First-principles data

RPBE predicts that the (001) surface of Tb2Ni2Ir2As3 in I-4m2 has a RPBE ΔE_ads(*N) of 0.66 eV.
RPBE predicts that the (201) surface of La2MgCu2 in P4/mbm has a RPBE ΔE_ads(*N) of -1.53 eV.